Calculated properties

DFT-r2SCAN gives U2FeS5 in C2/c a C11 of 133 GPa, a C12 of 56.5 GPa, a C13 of 60.6 GPa, a C22 of 108 GPa, a C23 of 77.1 GPa and a C33 of 150 GPa.
r2SCAN+rVV10 predicts that C20H20Cu5N6O14 in P-1 has a C44 of 7.9 GPa, a C55 of 12.8 GPa, a C66 of 22.6 GPa, a C14 of -0.7 GPa, a C15 of 5.0 GPa and a C16 of 18.9 GPa.
DFT-r2SCAN predicts that Zn3AgF8 in Cm has a C46 of 3.2 GPa.
DFT-r2SCAN predicts that Mg2Ag3Ga in P2/m has a C46 of 0.1 GPa.
DFT-r2SCAN predicts that Al4La2O9 in Pbam has a C11 of 242 GPa, a C12 of 101 GPa, a C13 of 76.5 GPa, a C22 of 216 GPa, a C23 of 74.2 GPa and a C33 of 262 GPa.
r2SCAN+rVV10 gives NdK3As2S8 in C2/c a C11 of 38.0 GPa, a C12 of 11.7 GPa, a C13 of 15.5 GPa, a C22 of 27.9 GPa, a C23 of 9.6 GPa and a C33 of 42.8 GPa.
DFT-r2SCAN gives Y8P4S3 in C2/m a C11 of 198 GPa, a C12 of 29.3 GPa, a C13 of 31.8 GPa, a C22 of 192 GPa, a C23 of 33.7 GPa and a C33 of 191 GPa.
DFT-r2SCAN gives Y6In5Ga in Cmmm a C44 of 48.4 GPa, a C55 of 48.1 GPa and a C66 of 7.6 GPa.
r2SCAN+rVV10 gives InCuTe2 in Pmn21 a C44 of 27.6 GPa, a C55 of 27.1 GPa and a C66 of 12.2 GPa.
DFT-r2SCAN predicts that Ga4AuNiY2 in Amm2 has a C44 of 52.9 GPa, a C55 of 62.4 GPa and a C66 of 88.0 GPa.
DFT-r2SCAN gives Hf5K4O12 in P-3m1 a C11 of 262 GPa, a C12 of 101 GPa, a C13 of 83.4 GPa, a C33 of 263 GPa, a C44 of 46.0 GPa and a C14 of 8.6 GPa.
DFT-r2SCAN predicts that Zn6Ca2Si3 in P-62m has a C11 of 155 GPa, a C12 of 51.1 GPa, a C13 of 22.5 GPa, a C33 of 157 GPa and a C44 of 38.4 GPa.
DFT-r2SCAN gives Au3Ca2Si in Cm a C46 of 6.3 GPa.
r2SCAN+rVV10 predicts that La4IrAsS2 in P2/m has a C44 of 33.2 GPa, a C55 of 47.4 GPa, a C66 of 29.5 GPa, a C15 of -20.0 GPa, a C25 of 9.8 GPa and a C35 of -8.4 GPa.
DFT-r2SCAN predicts that CsHSi2O5 in Pnma has a C44 of 10.8 GPa, a C55 of 7.6 GPa and a C66 of 21.8 GPa.
DFT-r2SCAN predicts that NbTiZrHf in P4mm has a C11 of 171 GPa, a C12 of 77.0 GPa, a C13 of 92.5 GPa, a C33 of 141 GPa, a C44 of 39.0 GPa and a C66 of 41.3 GPa.
DFT-r2SCAN predicts that AgY3O6 in P-1 has a C24 of -7.6 GPa, a C25 of -10.4 GPa, a C26 of 12.6 GPa, a C34 of -6.0 GPa, a C35 of -25.5 GPa and a C36 of -3.9 GPa.
DFT-r2SCAN predicts that Nb2MgBa3O9 in P-3m1 has a C11 of 267 GPa, a C12 of 83.7 GPa, a C13 of 74.3 GPa, a C33 of 280 GPa, a C44 of 79.6 GPa and a C14 of 12.7 GPa.
r2SCAN+rVV10 predicts that C9H13N4NdO9 in P-1 has a C11 of 39.3 GPa, a C12 of 28.0 GPa, a C13 of 26.6 GPa, a C22 of 82.6 GPa, a C23 of 24.0 GPa and a C33 of 73.0 GPa.
r2SCAN+rVV10 predicts that InS in P63/mmc has a C11 of 83.0 GPa, a C12 of 30.6 GPa, a C13 of 13.2 GPa, a C33 of 31.1 GPa and a C44 of 11.0 GPa.
DFT-r2SCAN gives Ga2Ti in Cmmm a C44 of 77.5 GPa, a C55 of 88.7 GPa and a C66 of 74.4 GPa.
r2SCAN+U predicts that CrTiTaO6 in P42nm has a C11 of 300 GPa, a C12 of 206 GPa, a C13 of 161 GPa, a C33 of 482 GPa, a C44 of 120 GPa and a C66 of 220 GPa.
DFT-r2SCAN gives Ba2PdAs2O8 in C2/m a C11 of 99.8 GPa, a C12 of 45.0 GPa, a C13 of 31.3 GPa, a C22 of 138 GPa, a C23 of 28.4 GPa and a C33 of 84.2 GPa.
DFT-r2SCAN predicts that Bi2SrBa3O9 in P-3m1 has a C11 of 176 GPa, a C12 of 65.3 GPa, a C13 of 70.6 GPa, a C33 of 134 GPa, a C44 of 55.9 GPa and a C14 of -16.2 GPa.